DFT results

[r2SCAN+rVV10] HoIS (Pmmn, No. 59): S-site Vzz = -0.43 ×10²¹ V/m², EFG asymmetry parameter η at the S site = 0.85, absolute value of eQV_zz/h at the sulfur nucleus = 0.714 MHz, max. NQR freq. (S) = 0.398 MHz, I-site Vzz = -11.4 ×10²¹ V/m², EFG asymmetry parameter η at the I site = 0.16
[r2SCAN+rVV10] Br8CsGa2Tl (R-3, No. 148): Cs-site Vzz = -3.57 ×10²¹ V/m², EFG asymmetry parameter η at the Cs site = 0.00, absolute value of eQV_zz/h at the cesium nucleus = 0.296 MHz, max. NQR freq. (Cs) = 0.063 MHz, Tl-site Vzz = -0.028 ×10²¹ V/m², EFG asymmetry parameter η at the Tl site = 0.00
[r²SCAN] Co4Pt5 (I4/mmm): Co-site Vzz = -2.13 ×10²¹ V/m², EFG asymmetry parameter η at the Co site = 0.69, absolute value of eQV_zz/h at the cobalt nucleus = 21.6 MHz, max. NQR freq. (Co) = 4.40 MHz
[r²SCAN] Co5B2P (I4/mcm): B-site Vzz = 0.23 ×10²¹ V/m², EFG asymmetry parameter η at the B site = 0.28, absolute value of eQV_zz/h at the boron nucleus = 0.226 MHz, max. NQR freq. (B) = 0.114 MHz, P-site Vzz = 2.99 ×10²¹ V/m², EFG asymmetry parameter η at the P site = 0.00
[r²SCAN] CuGaSiTi (P4/nmm, No. 129): Ti-site Vzz = 0.13 ×10²¹ V/m², EFG asymmetry parameter η at the Ti site = 0.00, absolute value of eQV_zz/h at the titanium nucleus = 0.749 MHz, max. NQR freq. (Ti) = 0.161 MHz, Cu-site Vzz = -0.11 ×10²¹ V/m², EFG asymmetry parameter η at the Cu site = 0.00
[r²SCAN] LaAsO4 (lanthanum orthoarsenate) (I4_1/amd, No. 141): La-site Vzz = -4.87 ×10²¹ V/m², EFG asymmetry parameter η at the La site = 0.00, absolute value of eQV_zz/h at the lanthanum nucleus = 24.2 MHz, max. NQR freq. (La) = 5.19 MHz, As-site Vzz = -3.36 ×10²¹ V/m², EFG asymmetry parameter η at the As site = 0.00
[r2SCAN+rVV10] BK3S11Ta2 (Cc, No. 9): B-site Vzz = 2.25 ×10²¹ V/m², EFG asymmetry parameter η at the B site = 0.26, absolute value of eQV_zz/h at the boron nucleus = 2.20 MHz, max. NQR freq. (B) = 1.11 MHz
[r2SCAN+rVV10] AuAlBr5 (C2/c): Al-site Vzz = 2.63 ×10²¹ V/m², EFG asymmetry parameter η at the Al site = 0.86, absolute value of eQV_zz/h at the aluminum nucleus = 9.32 MHz, max. NQR freq. (Al) = 2.52 MHz